A neutral vacant titanium site (VTi) in Ti5Si4 [#92] (8b position, fractional coordinates (0.0, 0.85, 0.12), titanium-rich conditions) was studied in r²SCAN, where its formation energy equals 3.06 eV.
A neutral vacant nitrogen site (VN) in beta-NaFeO2-type magnesium tin nitride (lattice site 4a (0.09 0.13 0.38), μ_N at the N-rich limit) was studied in r²SCAN, where its formation energy equals 1.90 eV.
A neutral vacant cadmium site (VCd) (site 1 of 2) in MgCd2Zn4S7 [#8] (28-atom supercell, elemental reference states) was studied in GGA-PBEsol (remark: doubtful), where its formation energy equals 3.99 eV.
A neutral Ta-on-Mo antisite (site 2 of 2) in Ta2Mo2S3Se5 [P3m1] (36-atom cell, from the pure elements) was studied in HSE06 (remark: doubtful: it includes the strain energy of another functional's geometry), where its formation energy equals -0.43 eV.
A neutral H interstitial in CaF2 [P-62m] (27-atom cell, F-rich) was studied in r2SCAN+D3(BJ), where its formation energy equals 3.13 eV.
A neutral fluorine interstitial (F_{i}) in SnZnGe2O6 [#146] (40-atom supercell, elemental reference states) was studied in SevenNet-l3i5 (machine-learned potential), where its formation energy equals -1.48 eV.
Neutral antisite ruthenium on the gallium sublattice (RuGa) in Ti5Ru4Ga [#123] (40-atom supercell, elemental reference states) was studied in r²SCAN, where its formation energy equals -0.92 eV.
A neutral vacant rhodium site (VRh) (6-fold site) in MnRh5Se8 [#119] (28-atom supercell, elemental reference states) was studied in PET-OMat-S (machine-learned potential), where its formation energy equals 1.43 eV.
Within GGA-PBEsol, a neutral Se vacancy (next to 3 Hg and 1 Zn) in Cd3Hg3Zn2Se8 [Cmm2] (32-atom cell, from the pure elements) is found to have a formation energy of 1.73 eV.
Within HSE06, a neutral copper interstitial (Cu_{i}) in CsAgO [#139] (36-atom supercell, elemental reference states) (remark: doubtful: it includes the strain energy of another functional's geometry) is found to have a formation energy of 1.05 eV.
Within LDA, a neutral native scandium interstitial (Sc_{i}) in Ca2ScAg3 [#123] (24-atom supercell, elemental reference states) (remark: doubtful: it includes the strain energy of another functional's geometry) is found to have a formation energy of 1.89 eV.
A neutral vacant sodium site (VNa) (site 1 of 2) in Na2ZnO2 [#14] (40-atom supercell, elemental reference states) was studied in SevenNet-l3i5 (machine-learned potential), where its formation energy equals 2.08 eV.